formula & symmetry & method & result \\
\hline
HfNiCuAl & P-3m1 & r2SCAN & quadrupole coupling size (Ni) 1.19 MHz; highest NQR line (Ni) 0.596 MHz; field gradient Vzz (Cu) -1.31 ×10²¹ V/m²; field gradient's asymmetry (Cu) 0.00; quadrupole coupling size (Cu) 6.95 MHz; highest NQR line (Cu) 3.47 MHz \\
CaMg$_{2}$Zn$_{2}$Sn$_{2}$ intermetallic & R-3m, No. 166 & r2SCAN & quadrupole coupling size (Mg) 0.595 MHz; highest NQR line (Mg) 0.179 MHz; field gradient Vzz (Zn) -1.13 ×10²¹ V/m²; field gradient's asymmetry (Zn) 0.00; quadrupole coupling size (Zn) 3.33 MHz; highest NQR line (Zn) 0.998 MHz \\
CsEuZnSe$_{3}$ (cesium europium zinc selenide) & Cmcm, No. 63 & r2SCAN+rVV10 & quadrupole coupling size (Zn) 11.0 MHz; highest NQR line (Zn) 3.30 MHz \\
CrZr$_{2}$S$_{4}$ (chromium zirconium sulfide) & C2/m, No. 12 & r2SCAN & quadrupole coupling size (Zr) 13.8 MHz; highest NQR line (Zr) 4.13 MHz \\
Ca$_{3}$PdGa$_{3}$Si$_{2}$ (calcium palladium gallium silicide) & P-62m, No. 189 & r2SCAN & quadrupole coupling size (Pd) 8.16 MHz; highest NQR line (Pd) 2.45 MHz; field gradient Vzz (Ga) -5.88 ×10²¹ V/m²; field gradient's asymmetry (Ga) 0.07; quadrupole coupling size (Ga) 24.3 MHz; highest NQR line (Ga) 12.2 MHz \\
Cr2MnC2 & Cmcm, No. 63 & r2SCAN & quadrupole coupling size (Mn) 10.6 MHz; highest NQR line (Mn) 3.16 MHz \\
ThCr$_{2}$Ge$_{2}$ (thorium chromium germanide) & I4/mmm, No. 139 & r2SCAN & quadrupole coupling size (Cr) 6.01 MHz; highest NQR line (Cr) 3.00 MHz; field gradient Vzz (Ge) 9.88 ×10²¹ V/m²; field gradient's asymmetry (Ge) 0.00; quadrupole coupling size (Ge) 46.8 MHz; highest NQR line (Ge) 7.81 MHz \\
KHSeO$_{3}$ & P-1, No. 2 & r2SCAN & quadrupole coupling size (H) 0.198 MHz; highest NQR line (H) 0.155 MHz; field gradient Vzz (Se) -38.7 ×10²¹ V/m²; field gradient's asymmetry (Se) 0.48 \\